{"formula": "monoclinic RbClO4(001) surface", "sg": "P21/m, #11", "xc": "band alignment in G0W0 (on r2SCAN's bands)", "remark": "about 0.4 eV more on a face of like energy", "surface G₀W₀ ionization energy (IE) of the lowest-energy facet [eV]": 9.72, "G0W0 electron affinity of the most stable surface [eV]": -0.30}